1. Na3HoCl6 (space group P21/c), (10-1) surface, ending in Cl over Cl, from the bulk band edges: r2SCAN+rVV10 (remark: 4f levels left out) surface electron affinity χ 2.31 eV
2. calcium carbodiimide (CaCN2) (space group Pnma, orthorhombic), (100) facet, top layer N, then Ca, from the bulk band edges: HSE06 surface electron affinity χ 0.36 eV
3. Ba3S4I2 (space group C2/c), (001) surface, ending in half a plane of S over I, S, 3 Ba, S, I and 2 S, from the bulk band edges: HSE06 surface electron affinity χ 3.13 eV
4. CuAu-ordered GaAlAs2 (space group P-4m2, tetragonal), (100) facet, top layer AlAs, then GaAs, from the bulk band edges: HSE06 surface electron affinity χ 3.65 eV
5. alpha-zinc diphosphide, (103) facet, top layer P, then Zn, from the bulk band edges: r²SCAN surface electron affinity χ 3.95 eV
6. BaCo(SeO3)2 (space group Pnma), (100) surface, ending in SeO2 over O, from the bulk band edges: HSE06 surface electron affinity χ 2.47 eV
7. RbH2I3O9 (space group P1), (001) surface, ending in O (out of HO2) over H, from the bulk band edges: HSE06 surface electron affinity χ 3.11 eV
8. AgFe2Mo3O12 (space group P-1, triclinic), (100) facet, top layer O, then O and Ag, from the bulk band edges: r2SCAN+U surface electron affinity χ 5.41 eV